DFT results

Compound & Symmetry & System & Theory & Remark & Result \\
\hline
BiPtTe & P213 & (100) surface & RPBE & - & ΔE_O (RPBE) 1.75 eV; *OOH adsorption energy ΔE from RPBE 4.08 eV; O adsorption energy minus OOH adsorption energy (RPBE) -2.33 eV \\
Mn(100) surface & P4_132, #213 & - & RPBE & relaxed again to a volume 13% smaller than its try's & ΔE_O (RPBE) -1.44 eV; ΔE_C (RPBE) 0.84 eV; RPBE adsorption energy of C relative to that of O 2.28 eV \\